Calculated properties

| Formula | Space group | Functional | Result |
|---|---|---|---|
| CCa2Co2Si | Immm | r2SCAN | Ca 3d projected DOS at the Fermi level (states/eV per Ca atom) 0.10; Co 3d projected DOS at the Fermi level (states/eV per Co atom) 0.36; Si 3p projected DOS at the Fermi level (states/eV per Si atom) 0.21; C 2p projected DOS at the Fermi level (states/eV per C atom) 0.19 |
| AsGe3La2Pd4 | P4mm | r2SCAN | As 4p projected DOS at the Fermi level (states/eV per As atom) 0.22 |
| As4Ba2Sn2Sr | C2/m | r2SCAN+rVV10 | Ba 5d projected DOS at the Fermi level (states/eV per Ba atom) 0.082; Sr 4d projected DOS at the Fermi level (states/eV per Sr atom) 0.031; Sn 5s projected DOS at the Fermi level (states/eV per Sn atom) 0.10; Sn 5p projected DOS at the Fermi level (states/eV per Sn atom) 0.098; As 4s projected DOS at the Fermi level (states/eV per As atom) 0.014; As 4p projected DOS at the Fermi level (states/eV per As atom) 0.10 |
| Cu2RhZr3 | Cmmm | r2SCAN | Zr 4d projected DOS at the Fermi level (states/eV per Zr atom) 1.32; Rh 4d projected DOS at the Fermi level (states/eV per Rh atom) 0.33; Cu 3d projected DOS at the Fermi level (states/eV per Cu atom) 0.24 |
| MgAg2Au8 | C2/m | r2SCAN | Ag 4d projected DOS at the Fermi level (states/eV per Ag atom) 0.046; Au 5d projected DOS at the Fermi level (states/eV per Au atom) 0.068 |
| Cu2Mg2Rh | R-3m | r2SCAN | Rh 4d projected DOS at the Fermi level (states/eV per Rh atom) 0.44; Cu 3d projected DOS at the Fermi level (states/eV per Cu atom) 0.094 |
| Gd3N2S | P-3m1 | r2SCAN | Gd 5d projected DOS at the Fermi level (states/eV per Gd atom) 0.31; Gd 4f projected DOS at the Fermi level (states/eV per Gd atom) 0.028; N 2p projected DOS at the Fermi level (states/eV per N atom) 0.037; S 3p projected DOS at the Fermi level (states/eV per S atom) 0.041 |
| YRh2PtB | P4/mmm | r2SCAN | Y 4d projected DOS at the Fermi level (states/eV per Y atom) 0.008; Rh 4d projected DOS at the Fermi level (states/eV per Rh atom) 0.042; Pt 5d projected DOS at the Fermi level (states/eV per Pt atom) 0.022; B 2p projected DOS at the Fermi level (states/eV per B atom) 0.029 |
| Ti3NiAl3Si2 | P-62m | r2SCAN | Ti 3d projected DOS at the Fermi level (states/eV per Ti atom) 1.42; Ni 3d projected DOS at the Fermi level (states/eV per Ni atom) 0.55; Al 3p projected DOS at the Fermi level (states/eV per Al atom) 0.19; Si 3p projected DOS at the Fermi level (states/eV per Si atom) 0.12 |
| HNPa2Se2 | Ibam | r2SCAN | Pa 6d projected DOS at the Fermi level (states/eV per Pa atom) 0.13; Pa 5f projected DOS at the Fermi level (states/eV per Pa atom) 0.70; N 2p projected DOS at the Fermi level (states/eV per N atom) 0.007; H 1s projected DOS at the Fermi level (states/eV per H atom) 0.007; Se 4p projected DOS at the Fermi level (states/eV per Se atom) 0.021 |
| Ga3La3RhSn2 | P-62m | r2SCAN | Sn 5p projected DOS at the Fermi level (states/eV per Sn atom) 0.14 |
| La2Ag2Zn3 | C2/m | r2SCAN | La 5d projected DOS at the Fermi level (states/eV per La atom) 1.16; La 4f projected DOS at the Fermi level (states/eV per La atom) 0.12; Ag 4d projected DOS at the Fermi level (states/eV per Ag atom) 0.042; Zn 3d projected DOS at the Fermi level (states/eV per Zn atom) 0.007 |
| Al12W | Im-3 | r2SCAN | W 5d projected DOS at the Fermi level (states/eV per W atom) 0.48; Al 3p projected DOS at the Fermi level (states/eV per Al atom) 0.18 |
| ErMnNi4 | F-43m | r2SCAN | Er 5d projected DOS at the Fermi level (states/eV per Er atom) 0.39; Mn 3d projected DOS at the Fermi level (states/eV per Mn atom) 0.26; Ni 3d projected DOS at the Fermi level (states/eV per Ni atom) 0.87 |
| C2Mg2TiZr3 | P3m1 | r2SCAN | Zr 4d projected DOS at the Fermi level (states/eV per Zr atom) 0.93; Ti 3d projected DOS at the Fermi level (states/eV per Ti atom) 1.07; C 2p projected DOS at the Fermi level (states/eV per C atom) 0.13 |
| Ag2Ge4NbZr | P4mm | r2SCAN | Zr 4d projected DOS at the Fermi level (states/eV per Zr atom) 0.41; Nb 4d projected DOS at the Fermi level (states/eV per Nb atom) 0.46; Ag 4d projected DOS at the Fermi level (states/eV per Ag atom) 0.035; Ge 4s projected DOS at the Fermi level (states/eV per Ge atom) 0.024; Ge 4p projected DOS at the Fermi level (states/eV per Ge atom) 0.19 |
| Ni8PtSi4B2 | I-42m | r2SCAN | Ni 3d projected DOS at the Fermi level (states/eV per Ni atom) 0.39; Pt 5d projected DOS at the Fermi level (states/eV per Pt atom) 0.18; Si 3p projected DOS at the Fermi level (states/eV per Si atom) 0.23; B 2p projected DOS at the Fermi level (states/eV per B atom) 0.17 |
| GaRuY2 | P4/mmm | r2SCAN | Y 4d projected DOS at the Fermi level (states/eV per Y atom) 0.39; Ru 4d projected DOS at the Fermi level (states/eV per Ru atom) 0.36; Ga 4s projected DOS at the Fermi level (states/eV per Ga atom) 0.019; Ga 4p projected DOS at the Fermi level (states/eV per Ga atom) 0.34 |
| LiPd7 | Fm-3m | r2SCAN | Pd 4d projected DOS at the Fermi level (states/eV per Pd atom) 1.18 |
| AuBPd4 | C2/c | r2SCAN | Pd 4d projected DOS at the Fermi level (states/eV per Pd atom) 0.23; Au 5d projected DOS at the Fermi level (states/eV per Au atom) 0.11; B 2p projected DOS at the Fermi level (states/eV per B atom) 0.17 |
| Fr3MoS4 | Pmmn | r2SCAN+rVV10 | Mo 4d projected DOS at the Fermi level (states/eV per Mo atom) 1.58; S 3p projected DOS at the Fermi level (states/eV per S atom) 0.33 |
| ThRhGa | P-62m | r2SCAN | Th 6d projected DOS at the Fermi level (states/eV per Th atom) 0.60; Th 5f projected DOS at the Fermi level (states/eV per Th atom) 0.26; Rh 4d projected DOS at the Fermi level (states/eV per Rh atom) 0.28; Ga 4s projected DOS at the Fermi level (states/eV per Ga atom) 0.032; Ga 4p projected DOS at the Fermi level (states/eV per Ga atom) 0.48 |
| GaPd6V | P4/mmm | r2SCAN | V 3d projected DOS at the Fermi level (states/eV per V atom) 1.06; Pd 4d projected DOS at the Fermi level (states/eV per Pd atom) 0.53; Ga 4s projected DOS at the Fermi level (states/eV per Ga atom) 0.036; Ga 4p projected DOS at the Fermi level (states/eV per Ga atom) 0.097 |
| Cu2Rh7Y3 | R-3m | r2SCAN | Y 4d projected DOS at the Fermi level (states/eV per Y atom) 0.26; Rh 4d projected DOS at the Fermi level (states/eV per Rh atom) 0.75; Cu 3d projected DOS at the Fermi level (states/eV per Cu atom) 0.22 |
| AgAuAl | P-6m2 | r2SCAN | Ag 4d projected DOS at the Fermi level (states/eV per Ag atom) 0.071; Au 5d projected DOS at the Fermi level (states/eV per Au atom) 0.10; Al 3p projected DOS at the Fermi level (states/eV per Al atom) 0.38 |
| CeIrMnSi2 | I-4m2 | r2SCAN | Ce 5d projected DOS at the Fermi level (states/eV per Ce atom) 0.39; Ce 4f projected DOS at the Fermi level (states/eV per Ce atom) 1.83; Mn 3d projected DOS at the Fermi level (states/eV per Mn atom) 0.34; Ir 5d projected DOS at the Fermi level (states/eV per Ir atom) 0.33; Si 3p projected DOS at the Fermi level (states/eV per Si atom) 0.15 |
| La6GeAs3P2 | C2/m | r2SCAN+rVV10 | P 3p projected DOS at the Fermi level (states/eV per P atom) 0.14 |
| Ta3IrAl2C | Fd-3m | r2SCAN | Ta 5d projected DOS at the Fermi level (states/eV per Ta atom) 0.46; Ir 5d projected DOS at the Fermi level (states/eV per Ir atom) 0.41; Al 3p projected DOS at the Fermi level (states/eV per Al atom) 0.088; C 2p projected DOS at the Fermi level (states/eV per C atom) 0.081 |
| Ag8Ca3 | C2/m | r2SCAN | Ca 3d projected DOS at the Fermi level (states/eV per Ca atom) 0.41; Ag 4d projected DOS at the Fermi level (states/eV per Ag atom) 0.029 |
| NbV4In | F-43m | r2SCAN | Nb 4d projected DOS at the Fermi level (states/eV per Nb atom) 1.33; V 3d projected DOS at the Fermi level (states/eV per V atom) 1.20; In 5s projected DOS at the Fermi level (states/eV per In atom) 0.011; In 5p projected DOS at the Fermi level (states/eV per In atom) 0.21 |
| Cu5In | P4/mmm | r2SCAN | Cu 3d projected DOS at the Fermi level (states/eV per Cu atom) 0.10; In 5s projected DOS at the Fermi level (states/eV per In atom) 0.094; In 5p projected DOS at the Fermi level (states/eV per In atom) 0.34 |
| La3Mn2Ga9 | Immm | r2SCAN | La 5d projected DOS at the Fermi level (states/eV per La atom) 0.41; La 4f projected DOS at the Fermi level (states/eV per La atom) 0.064; Mn 3d projected DOS at the Fermi level (states/eV per Mn atom) 0.38; Ga 4s projected DOS at the Fermi level (states/eV per Ga atom) 0.036; Ga 4p projected DOS at the Fermi level (states/eV per Ga atom) 0.14 |